| compound | symmetry | method | result |
|---|---|---|---|
| Au4Na4Rb3 | Immm | r²SCAN | energy above hull 28 meV/atom; cohesive energy 2.09 eV/atom; states at Fermi level 0.35 per eV per atom; unenhanced Sommerfeld coefficient 9.0 mJ/(mol K²); density 5.47 g/cm³; formation energy with spin-orbit coupling -0.226 eV/atom |
| Pd5Zn2Al | I4/mmm | r²SCAN | energy above hull 40 meV/atom; cohesive energy 3.99 eV/atom; states at Fermi level 0.30 per eV per atom; unenhanced Sommerfeld coefficient 5.68 mJ/(mol K²); density 10.07 g/cm³ |
| NiPa2Si3 | Pmm2 | r²SCAN | energy above hull 14 meV/atom; cohesive energy 5.90 eV/atom; states at Fermi level 1.05 per eV per atom; unenhanced Sommerfeld coefficient 14.88 mJ/(mol K²); density 9.26 g/cm³; formation energy with spin-orbit coupling -0.697 eV/atom |
| Ga3ZnTi2 | Cmmm | r²SCAN | energy above hull 0.0 meV/atom; cohesive energy 3.69 eV/atom; states at Fermi level 0.42 per eV per atom; unenhanced Sommerfeld coefficient 5.94 mJ/(mol K²); density 6.76 g/cm³ |